We ran r2SCAN on cesium barium cadmium telluride (Cs2BaCd2Te4) (No. 12) and found that its conventional cell volume is 766.0 Å³ and its number of atoms in the cell is 18. We ran r2SCAN on Co13Ir2 (P-1) and found that its conventional cell volume (15 atoms) is 172.1 Å³. We ran vdW-DF2 on tetrafluoromethane (CF4) (No. 15) and found that its conventional cell volume (Z = 4) is 247.9 Å³. We ran MACE-MPA-0 (machine-learned potential) on cubic perovskite potassium manganese trichloride and found that its conventional cell volume (5 atoms) is 128.5 Å³. When intermetallic Y4MnGa12 (No. 229) is calculated with r2SCAN, the conventional cell volume is 630.4 Å³, the number of atoms in the cell is 34 and the volume per atom is 18.54 Å³. When CuGe2SSe2 (No. 44) is calculated with r2SCAN, the conventional cell volume (Z = 2) is 227.0 Å³. We ran CHGNet 0.3.0+D3(BJ) (machine-learned potential) on TaLi2PO6 (No. 146) and found that its conventional cell volume (hexagonal axes, 30 atoms) is 281.5 Å³ and its volume per atom is 9.384 Å³. When intermetallic TiAg2 (No. 129) is calculated with HISS, the conventional cell volume (6 atoms) is 104.6 Å³.